Computed values

Crystal & Symmetry & System & Functional & Remark & Result \\
\hline
orthorhombic Na₂PdF₃Br & Amm2 & - & OFR2 & doubtful: the gap is so narrow that the bands may be inverted & hole mass (harmonic mean over directions) 0.977 m_e \\
orthorhombic TiNi₅ & Cmmm & (010) face, 15.8 Å thick film & r²SCAN & - & computed band gap 0.0 eV \\
hexagonal ZnO (0001)A/trigonal AgScSe₂ (101̄0) interface & - & - & r2SCAN+rVV10 & - & work of separation 1.71 J/m²; shortest distance across 1.85 Å; interface dipole -0.592 eV \\
tetragonal MgCoGa & I4mm & same cell size and shape as MgRuGa & LDA & - & net moment 0.2 μB per atom \\
HfZrO₄ & P2₁ & Zn incorporated on the Zr sublattice (ZnZr) & r2SCAN with HSE06 band edges & further charges may be stable & transition level above valence band (0/-2) 1.25 eV; transition level below conduction band (0/-2) 4.46 eV \\
tetragonal Y₂Pt₄AgAl₃ & P4̄m2 & - & r²SCAN & - & resistivity times mean free path along worst axis 23.6 ×10⁻¹⁶ Ω m² \\
BaPt2As2 & I4/mmm & (100) surface, 8.9 Å film & r²SCAN & doubtful & density of states within about 0.2 eV of the Fermi level 0.282 states/eV per atom \\
Sr(VO)2(AsO4)2 & P212121 & (011) surface, ending in OAs (out of OAs2) over 2 O (out of O5As) and OAs, from the bulk band edges & HSE & - & surface ionization energy 7.8 eV \\
monoclinic Ca₃Zr₂SnN₆ & C2/m & - & r²SCAN & - & energy above hull 48 meV/atom; cohesive energy 5.47 eV/atom; density 5.28 g/cm³; formation energy with spin-orbit coupling -1.330 eV/atom \\
trigonal CaCoRuO₆ & P312 & - & PBEsol+U & - & highest polar longitudinal frequency 665 cm-1 \\
Nb2Pd4Au3 & C2/m & - & r²SCAN & - & elastic constant (C11) 305 GPa; elastic constant (C12) 174 GPa; elastic constant (C13) 134 GPa; elastic constant (C22) 261 GPa; elastic constant (C23) 175 GPa; elastic constant (C33) 268 GPa \\
tetragonal Ba₃HfO₅ & P4/ncc & - & r2SCAN+U, at the ground state's structure & - & estimated depth of Ce³⁺'s 5d level below the conduction band 0.29 eV \\